Calculated properties

Crystal	Theory	Log10 of the islands per cm²	Seed left bare at 1 ML [%]
copper deposited at 0.02 monolayers per second on the (100) face of copper at 410 K and +2% strain	PBE barriers and bonds in kinetic Monte Carlo	12.02	3.79